zinc-blende BePo, (110) facet, film 12.3 angstroms in thickness by HSE06 => calculated band gap 1.96 eV
K3Ho2YSe6 (C2/m) by HSE06 (remark: 4f levels left out) => calculated band gap 2.74 eV